HSE06 run on TaNbVWTe8 [#8] (remark: another spin order may be lower) finished: net moment per formula unit = 1.31 μB
PBE run on RuIr [#221] (remark: another spin order may be lower) finished: total magnetic moment = 1.15 μB/formula unit
r2SCAN run on Fe2IrZn [#123] finished: total spin moment per formula unit = 6.45 μB
HSE06 run on ScMnRhPt [#216] finished: total spin moment = 4.97 μB per formula unit
r2SCAN+D4 run on nitrosyl chloride (NOCl) [#62] finished: total magnetic moment = 0.00 μB/formula unit
r2SCAN+rVV10 run on Mg19Cd5Te23 [#38] finished: total magnetic moment = 0.00 μB per formula unit
r2SCAN+U+rVV10 run on TlZnCrCl6 [#149] finished: net magnetic moment = 0.00 μB per formula unit
r2SCAN+U run on KIn2PuCl6 [C2] finished: magnetic moment per formula unit = 5.0 μB
r2SCAN run on NbV2W7 [#10] finished: M_tot = 0.00 μB per formula unit
PBEsol run on CoPd3Fe2 [#38] (remark: another spin order may be lower) finished: M_tot = 8.54 μB per formula unit
r2SCAN run on neodymium nitride (NdN) [#225] (remark: 4f moments left out) finished: magnetic moment per formula unit = 0.00 μB
optB88-vdW run on Co2TiAg [#25] (remark: another spin order may be lower) finished: magnetic moment per formula unit = 1.06 μB
r2SCAN run on MgPd2Sn2 [#164] finished: magnetic moment = 0.00 μB per formula unit
r2SCAN+D4 run on TeCl [#12] finished: net moment = 0.00 μB/formula unit
r2SCAN run on Al8Ti3N12 [#8] finished: net moment per formula unit = 0.00 μB
optB86b-vdW run on K2PtTe2 [Immm] finished: magnetic moment = 0.00 μB per formula unit
r2SCAN run on Y2HfS5 [C2/c] finished: net magnetic moment per f.u. = 0.00 μ_B
r2SCAN run on Ta28O33 [#65] finished: total spin moment = 0.00 μB per formula unit
r2SCAN run on silver antimony sulfide (AgSbS2) [#62] finished: total magnetic moment = 0.00 μB/formula unit
r2SCAN run on cobalt(III) sulfide (Co2S3) [#167] finished: magnetic moment per formula unit = 0.00 μB
r2SCANh run on Bi4GaGe4O14(AsO4) [#2] finished: net magnetic moment per f.u. = 0.00 μ_B
r2SCANh run on PbTi3O7 [#11] finished: total magnetic moment per formula unit = 0.00 μB
r2SCAN+rVV10 run on NaFe2(AsO4)(SO4)2 [P-1] finished: magnetic moment = 0.00 μB/formula unit
r2SCAN run on Mg2GeSiP4 [#7] finished: total magnetic moment = 0.00 μB per formula unit
rev-vdW-DF2 run on MoVS4 [#160] (remark: another spin order may be lower) finished: net magnetic moment per f.u. = 0.69 μ_B
r2SCAN run on ScW2C3 [R-3m] finished: net magnetic moment = 0.00 μB/formula unit
r2SCAN+rVV10 run on Cd4SiTe6 [#9] finished: total spin moment = 0.00 μB per formula unit
r2SCAN+rVV10 run on USI3 [#74] finished: magnetic moment per formula unit = 1.0 μB
r2SCAN+rVV10 run on NaHCl2 [#166] finished: total spin moment per formula unit = 0.00 μB
TM run on LiLa2RuO6 [#14] (remark: other calculations of this phase find no net moment) finished: net magnetic moment per f.u. = 3.0 μ_B
r2SCAN+U run on La4Mn6O19 [I23] finished: magnetic moment per formula unit = 16.00 μB
HSE06 run on MnNi5 [#189] finished: net moment = 7.96 μB/formula unit